r²SCAN+U+rVV10 gives C$_5$H$_6$N$_2$NiO$_6$ (#2) a bulk over shear modulus of 2.10, a longitudinal sound speed of 5.35 km/s, a transverse sound speed of 2.89 km/s, a mean sound speed of 3.22 km/s, a Debye temperature of 457 K and a minimum lattice thermal conductivity of 1.4 W/(m K).